DFT results

Task: estimate the HSE06 result for Zr3Pd4Sb4 (I-42m).
Answer: formation energy -1.0 eV per atom

Q: What does HSE06 give for C18H16CdN14O2(10-1) (P-1) (2 H termination above C, from the bulk band edges)?
A: The surface ionization energy is 6.6 eV.

Q: What does r²SCAN give for RbZn2(BO3)Br2 (R32)?
A: The volume is 23 Å³ per atom.

Task: estimate the GGA-PBEsol result for Ca2HfS2Se2 (I4/mmm).
Answer: volume 25 Å³ per atom

Q: What does MACE-MPA-0 (machine-learned potential) give for a neutral native selenium interstitial in Sn3Ge3Se2Te4 (P1) (24-atom cell, from the pure elements) (remark: doubtful: it includes the strain energy of another functional's geometry)?
A: The formation energy is 1.4 eV.

Task: estimate the r²SCAN result for LaAsS (Pnma).
Answer: interband ε2 (0.5 eV) 12, interband ε2 (0.75 eV) 8.9, interband ε2 (1 eV) 9.6, interband ε2 (1.25 eV) 9.8, interband ε2 (1.5 eV) 9.0 and interband ε2 (2 eV) 8.1

Task: estimate the r²SCAN result for Ca3RhO6 (R-3) (at 600 K).
Answer: cubic forces at classical thermal displacements percent of harmonic 23, four phonon percent of heat carrying phonons scattering 7 and tunnelling percent of conductivity 18

Q: What does HSE06 give for CrF3·2H2O (P21/c)?
A: The sizes of the largest moments within atomic spheres (Cr) is 2.42 μB.

Q: What does r²SCAN give for La3NiGa10 (Pmmm)?
A: The colour CIELAB (L*) is 78, the colour CIELAB (a*) is 1, the colour CIELAB (b*) is 1 and the colour CIELAB (C*) is 1.

Q: What does r2SCAN with HSE06 band edges give for Al on Ti's site in TiSiO4 (F-43m) (remark: further charges may be stable)?
A: The emission width at 300 K (electron capture at charge 0) is 0.81 eV.

Task: estimate the r²SCAN result for AgMg2GaS4 (I-42m).
Answer: electron Frohlich coupling 0.628, electron polaron binding 29 meV, electron polaron mass 0.27 m_e, hole Frohlich coupling 1.99, hole polaron binding 94 meV and hole polaron mass 3.4 m_e

Task: estimate the r²SCAN result for CaLa3In4 (P4/mmm).
Answer: width of hyperbolic range 0.00 eV and mean interband ε2 from 800 to 2500 nm 34

Task: estimate the r²SCAN result for Fe3Ga5O12 (P-6m2).
Answer: net magnetic moment 0.0 μB per atom

Q: What does r²SCAN give for Sr2CaPt7B2 (R-3m)?
A: The states at Fermi level with spin-orbit coupling is 0.19 per eV per atom.

Task: estimate the r²SCAN result for AgCd2Ga (R3m) (on the lattice of AgZn2Ga).
Answer: lowest optical phonon at the zone centre (negative if imaginary) 76.95 cm⁻¹

Task: estimate the HSE06 result for the titanium interstitial in B-Ta2O5 (remark: further charges may be stable).
Answer: transition level above valence band (+1/0) 4.31 eV and transition level below conduction band (+1/0) 0.39 eV

Q: What does HSE06 give for the (11-20) surface of PdAg5Sn2 (P3m1) (7.7 Å film)?
A: The work function is 4.1 eV.

Q: What does PET-MAD-S 1.6 (machine-learned potential) give for LaAgIn5 (P4/mmm) (-1.5% biaxial strain in the (001) plane)?
A: The volume is 25 Å³ per atom.

Q: What does r²SCAN give for Zr2ZnGe (P21/m)?
A: The reflectance (450 nm) is 42 %, the reflectance (550 nm) is 43 %, the reflectance (633 nm) is 45 % and the reflectance (650 nm) is 45 %.

Task: estimate the r²SCAN result for HfV2Pd9 (I4/mmm).
Answer: electrons per atom (filled shells, Hf 5d) 2.7, band centre from the Fermi level (filled shells, Hf 5d) -3.11 eV, electrons per atom (filled shells, V 3d) 3.6, band centre from the Fermi level (filled shells, V 3d) -1.93 eV, electrons per atom (filled shells, Pd 4d) 9.3 and band centre from the Fermi level (filled shells, Pd 4d) -3.10 eV

Task: estimate the r2SCAN+rVV10 with HSE06 band edges result for a thallium vacancy in TlDySe2 (R-3m) (in the growth that favours it most).
Answer: formation energy with Fermi level in mid gap -0.62 eV

Task: estimate the r2SCAN+rVV10 result for AuZn(100)/BaSiF6(10-10) (remark: this method failed a lab check: work of separation).
Answer: work of separation 0.39 J/m²

Task: estimate the r2SCAN+U result for CoAu2F8 (P21/c).
Answer: hole mass (along a) 44 m_e

Q: What does r²SCAN give for CaCuAlGe2 (I-4m2)?
A: The colour CIELAB (L*) is 75, the colour CIELAB (a*) is 0.00, the colour CIELAB (b*) is -4 and the colour CIELAB (C*) is 4.